First-principles data

Zr8O2N3 (R-3m), temperature: 300, mass of: O, mass: 21.0 by Boltzmann equation in r2SCAN, with O's mass set to 21 (remark: without scattering by electrons; metallic, and in good metals electrons carry most of the heat; the lattice part leaves out scattering by electrons, so may be too high) → κ_L along b at 300 K (r2SCAN, phonon BTE, modified mass for one element) 17.94 W m⁻¹ K⁻¹, phonon thermal conductivity in the c direction at 300 K from the BTE with r2SCAN force constants and one element assigned a different mass 11.24 W m⁻¹ K⁻¹